Calculations on LiPd2Cu9 in P-3m1 with PET-OMat-S (machine-learned potential) yield a cell volume V of 150.5 Å³ and a number of formula units Z of 1.